Ga8 Hf1 Ni10 Zn1 in No. 87 | DFT (r2SCAN) | incompressibility 173 GPa
Ge3 La2 Mn1 Rh4 in No. 115 | DFT (r2SCAN) | incompressibility 134 GPa